Compound; Space group; System; Method; Result
TaW5Mo4; P4/mmm, no. 123; +3% biaxial strain in the (001) plane; EAM (force field); volume 17 Å³/atom
ScMg2In4; Cmmm, no. 65; -; r2SCAN; "absolute value of the nuclear quadrupole coupling constant of magnesium 1.81 MHz; max. NQR freq. (Mg) 0.540 MHz"
Pb6Cd4Se4TeS5; Pm, no. 6; -; r2SCAN; electron effective mass m* 0.19 m_e
MnP-type iridium monosilicide; -; -; r2SCAN; minimum Ir–Si interatomic distance 2.40 Å